orthorhombic CsRbLiBiO4 [Cmc21] / DFT (r2SCAN) / total magnetic moment 0.00 μB/formula unit
kesterite AZTS / r2SCAN+rVV10 / total magnetic moment 0.00 μB/formula unit
tetragonal IrCo3Ag3Cu [P-4m2] / DFT (PBEsol) (remark: another spin order may be lower) / total magnetic moment 6.04 μB/formula unit
HfZnP [R-3m] / r2SCAN+rVV10 / total magnetic moment 0.00 μB/formula unit
triclinic CuGa7Ti8O28 [P1] / hybrid DFT (HSE06) / total magnetic moment 2.00 μB/formula unit
trigonal MgPb4 [P-3m1] / r2SCAN+rVV10 / total magnetic moment 0.00 μB/formula unit
monoclinic V2Co3Ni [C2] / DFT (PBEsol) (remark: another spin order may be lower) / total magnetic moment 1.49 μB/formula unit
Cu6Cd6Al6GeS17 [Cm] / r2SCANh / total magnetic moment 0.00 μB/formula unit
triclinic LiMn(CO3)2 [P-1] / DFT (r2SCAN) / total magnetic moment 0.00 μB/formula unit
monoclinic nickel(III) phosphate [C2/c] / r2SCAN+rVV10 (remark: the magnetic order is undecided) / total magnetic moment 1.01 μB/formula unit
orthorhombic BaSbTe3 [P212121] / r2SCAN+rVV10 / total magnetic moment 0.00 μB/formula unit
Nb2FeB2H [P4/mbm] / DFT (r2SCAN) / total magnetic moment 0.00 μB/formula unit